First-principles data

Calculations on Ca2MnPt3 (space group No. 166) with DFT (r2SCAN) yield a V_zz at the Ca nucleus of -0.13 ×10²¹ V/m², an electric field gradient asymmetry η at the calcium nucleus of 0.00, an unsigned quadrupole coupling constant (QCC) of Ca of 0.128 MHz, a highest-frequency Ca NQR line of 0.027 MHz, a V_zz at the Mn nucleus of -7.22 ×10²¹ V/m² and an electric field gradient asymmetry η at the manganese nucleus of 0.00.
Calculations on C4H10CuN2O4 (space group C2/m) with r2SCAN+rVV10 yield a V_zz at the N nucleus of -4.54 ×10²¹ V/m², an electric field gradient asymmetry η at the nitrogen nucleus of 0.02, an unsigned quadrupole coupling constant (QCC) of N of 2.25 MHz, a highest-frequency N NQR line of 1.70 MHz, a V_zz at the Cu nucleus of -8.10 ×10²¹ V/m² and an electric field gradient asymmetry η at the copper nucleus of 0.84.
Calculations on Y3RhTe (space group No. 11) with r2SCAN+rVV10 yield a V_zz at the Rh nucleus of -10.8 ×10²¹ V/m², an electric field gradient asymmetry η at the rhodium nucleus of 0.74, a V_zz at the Te nucleus of -8.98 ×10²¹ V/m² and an electric field gradient asymmetry η at the tellurium nucleus of 0.54.
With r2SCAN+U, we obtain for Na2Ni3(PO4)2(OH)2 (space group No. 12) a V_zz at the Na nucleus of -0.71 ×10²¹ V/m², an electric field gradient asymmetry η at the sodium nucleus of 0.76, an unsigned quadrupole coupling constant (QCC) of Na of 1.79 MHz, a highest-frequency Na NQR line of 0.975 MHz, a V_zz at the H nucleus of 3.56 ×10²¹ V/m² and an electric field gradient asymmetry η at the hydrogen nucleus of 0.02.
With DFT (r2SCAN), we obtain for MgRhIn (space group No. 131) a V_zz at the In nucleus of 28.3 ×10²¹ V/m², an electric field gradient asymmetry η at the indium nucleus of 0.54, an unsigned quadrupole coupling constant (QCC) of In of 528 MHz and a highest-frequency In NQR line of 85.9 MHz.
Calculations on Nb2IrZn (space group No. 47) with DFT (r2SCAN) yield a V_zz at the Nb nucleus of -4.15 ×10²¹ V/m², an unsigned quadrupole coupling constant (QCC) of Nb of 32.1 MHz, a highest-frequency Nb NQR line of 5.33 MHz, a V_zz at the Zn nucleus of 3.78 ×10²¹ V/m² and an electric field gradient asymmetry η at the zinc nucleus of 0.52.
Calculations on LaFe2Al2B (space group No. 123) with DFT (r2SCAN) yield a V_zz at the Al nucleus of -0.20 ×10²¹ V/m², an electric field gradient asymmetry η at the aluminum nucleus of 0.43, an unsigned quadrupole coupling constant (QCC) of Al of 0.699 MHz, a highest-frequency Al NQR line of 0.203 MHz, a V_zz at the B nucleus of 1.37 ×10²¹ V/m² and an electric field gradient asymmetry η at the boron nucleus of 0.05.
Calculations on BiI3 (space group P-31m) with r2SCAN+rVV10 yield a V_zz at the Bi nucleus of 1.16 ×10²¹ V/m², an electric field gradient asymmetry η at the bismuth nucleus of 0.00, an unsigned quadrupole coupling constant (QCC) of Bi of 11.8 MHz, a highest-frequency Bi NQR line of 1.97 MHz, a V_zz at the I nucleus of -42.7 ×10²¹ V/m² and an electric field gradient asymmetry η at the iodine nucleus of 0.07.
With DFT (r2SCAN), we obtain for Nb4Al (space group No. 69) a V_zz at the Al nucleus of -2.69 ×10²¹ V/m², an electric field gradient asymmetry η at the aluminum nucleus of 0.20, an unsigned quadrupole coupling constant (QCC) of Al of 9.52 MHz and a highest-frequency Al NQR line of 2.83 MHz.
With DFT (r2SCAN), we obtain for CaAs2 (space group No. 62) a V_zz at the Ca nucleus of 1.02 ×10²¹ V/m², an electric field gradient asymmetry η at the calcium nucleus of 0.42, an unsigned quadrupole coupling constant (QCC) of Ca of 1.00 MHz and a highest-frequency Ca NQR line of 0.211 MHz.
Calculations on NiGaRhO4 (space group No. 91) with r2SCAN+U yield a V_zz at the Ni nucleus of -0.49 ×10²¹ V/m², an electric field gradient asymmetry η at the nickel nucleus of 0.81, an unsigned quadrupole coupling constant (QCC) of Ni of 1.92 MHz, a highest-frequency Ni NQR line of 1.06 MHz, a V_zz at the Ga nucleus of -2.16 ×10²¹ V/m² and an electric field gradient asymmetry η at the gallium nucleus of 0.85.
With DFT (r2SCAN), we obtain for Hf2FePdCu2Al2 (space group No. 115) a V_zz at the Hf nucleus of -1.23 ×10²¹ V/m², an electric field gradient asymmetry η at the hafnium nucleus of 0.08, an unsigned quadrupole coupling constant (QCC) of Hf of 100 MHz, a highest-frequency Hf NQR line of 21.4 MHz, a V_zz at the Fe nucleus of 0.32 ×10²¹ V/m² and an electric field gradient asymmetry η at the iron nucleus of 0.00.
With r2SCAN+rVV10, we obtain for C9H11BrN2O3 (space group P-1) a V_zz at the Br nucleus of 76.7 ×10²¹ V/m², an electric field gradient asymmetry η at the bromine nucleus of 0.03, an unsigned quadrupole coupling constant (QCC) of Br of 572 MHz and a highest-frequency Br NQR line of 286 MHz.
With r2SCAN+U, we obtain for FeCr3(PO4)6 (space group P1) a V_zz at the Fe nucleus of 0.65 ×10²¹ V/m² and an electric field gradient asymmetry η at the iron nucleus of 0.47.
With r2SCAN+rVV10, we obtain for CsInGa2I8 (space group R-3) a V_zz at the Cs nucleus of -1.99 ×10²¹ V/m², an electric field gradient asymmetry η at the cesium nucleus of 0.00, an unsigned quadrupole coupling constant (QCC) of Cs of 0.165 MHz, a highest-frequency Cs NQR line of 0.035 MHz, a V_zz at the In nucleus of -0.36 ×10²¹ V/m² and an electric field gradient asymmetry η at the indium nucleus of 0.00.
With DFT (r2SCAN), we obtain for Mn3FeIr12 (space group No. 123) a V_zz at the Fe nucleus of -0.89 ×10²¹ V/m² and an electric field gradient asymmetry η at the iron nucleus of 0.00.